Calculated properties

Crystal	Symmetry	System	Functional	Result
Sc2TeSe2	Immm	-	HSE06 with spin–orbit coupling	intrinsic electrical conductivity divided by the relaxation time at 600 K 6e-05 ×10¹⁸ per Ω m s; intrinsic electrical conductivity divided by the relaxation time at 900 K 0.0050 ×10¹⁸ per Ω m s
SrCaRhAgN	Pmmm	-	BEEF-vdW	bulk modulus K 62 GPa
ZnBe3Se4	P-43m	Se-site P	r2SCAN, against HSE06's band edges	acceptor transition level relative to the valence band maximum 0.99 eV; depth of the defect's deepest level from the nearer band edge 0.99 eV
Sr2Zn2Sb3	C2/m	-	r2SCAN+rVV10	density-of-states mass of conduction electrons 0.64 m_e; CB effective density of states at 300 K 1.3e+19 per cm³; energy separation to the next conduction band 0.07 eV; m_h* 0.32 m_e; density of states effective mass of holes 0.80 m_e; valence-band effective DOS at 300 K 1.8e+19 per cm³